Computed values

## V(BF4)F (I-4)
r2SCAN+U results
D_calc: 3.20 g cm⁻³

## WO3 (I23)
r2SCAN+D4 results
D_calc: 7.32 g cm⁻³
expt.: WO3 (P21/c): density 7.16 g/cm³ (specific gravity)

## Li2ZnSnS4 (Pc)
DFT-r2SCAN results
D_calc: 3.16 g cm⁻³
decomposition energy ΔEd (compound minus competing phases): -18 meV per atom
E_coh: 3.52 eV per atom
expt.: Li2ZnSnS4 (phase not stated): density 3.173 g/cm³ (calculated from X-ray cell)

## BaBiO2I (Cmcm)
DFT-r2SCAN results
D_calc: 6.56 g cm⁻³
E_coh: 4.27 eV per atom